Q: What does PET-OMat-S (machine-learned potential) give for Y3MoRu4 [P4/mmm, tetragonal] (remark: without LO-TO splitting)?
A: The highest zone-center phonon is 223 cm⁻¹.

Q: What does r²SCAN give for Y4OTe5 [C2/m] (remark: doubtful: it relaxed to a cell whose proportions differ from the given one's by over 8%; without LO-TO splitting)?
A: The highest zone-center phonon is 703 cm⁻¹.